- Sc(0001) on LaScO3(100) (orthorhombic perovskite structure): r2SCAN+rVV10 with HSE06 band edges n-type Schottky barrier height 1.08 eV
- YZn12 on AlP(001): r2SCAN with HSE06 band edges (remark: this method failed its lab check) n-type Schottky barrier height 0.56 eV, p-type Schottky barrier height 1.69 eV
- Mo deposited on AlGaAs2(001): r2SCAN with HSE06 band edges (remark: this method failed a lab check: a barrier's change between two contacts on one III–V crystal; this method failed a lab check: a barrier's change between two nitrides or other such compounds on Si or Ge) n-type Schottky barrier height 0.975 eV, p-type Schottky barrier height 0.764 eV
- NiB deposited on 4H-SiC(000-1): r2SCAN with HSE06 band edges (remark: this method failed its lab check) n-type Schottky barrier height 1.21 eV, p-type Schottky barrier height 1.92 eV
- monoclinic NbSb2(001) deposited on rhombohedral Ga2O3(01-12): r2SCAN+rVV10 with HSE06 band edges (remark: this method failed a lab check: a barrier's change between two metals on one substrate) n-type Schottky barrier height 0.292 eV, p-type Schottky barrier height 4.34 eV
- Au(001) on top of LaScO3(001) (orthorhombic perovskite type): r2SCAN+rVV10 with HSE06 band edges n-type Schottky barrier height 3.20 eV
- cubic YPd3(110) deposited on cubic BN(110): r2SCAN+rVV10 with HSE06 band edges (remark: this method failed a lab check: a barrier's change between two metals on one substrate) n-type Schottky barrier height 2.76 eV, p-type Schottky barrier height 3.04 eV
- VNi3 on GaN(000-1): r2SCAN with HSE06 band edges (remark: this method failed its lab check) n-type Schottky barrier height 0.84 eV, p-type Schottky barrier height 2.31 eV
- monolayer HfS2 on ZrN(100): r2SCAN+rVV10 with HSE06 band edges (remark: this method failed a lab check: a barrier's change between two contacts, against spectra) n-type Schottky barrier height 0.216 eV, p-type Schottky barrier height 1.84 eV
- MoP deposited on 3C-SiC(100): r2SCAN with HSE06 band edges (remark: this method failed its lab check) n-type Schottky barrier height 0.69 eV, p-type Schottky barrier height 1.53 eV
- NiSi2 deposited on InAs(110): r2SCAN with HSE06 band edges (remark: this method failed a lab check: a barrier's change between two contacts on one III–V crystal; this method failed a lab check: a barrier's change between two nitrides or other such compounds on Si or Ge) n-type Schottky barrier height -0.35 eV, p-type Schottky barrier height 0.60 eV
- CuZn(110) on top of GaN(10−10) (wurtzite type): r2SCAN+rVV10 with HSE06 band edges n-type Schottky barrier height 1.43 eV